First-principles data

When ThSrCl₆ (R3̄, #148) is calculated with SevenNet-0 (machine-learned potential) (remark: doubtful: it relaxed to a cell whose proportions differ from the given one's by over 8%), the cell volume V (hexagonal axes, Z = 3) is 889.3 Å³.
When Cs4RbKBi2 (P-6) is calculated with HSE06, the conventional cell volume (24 atoms) is 1319 Å³.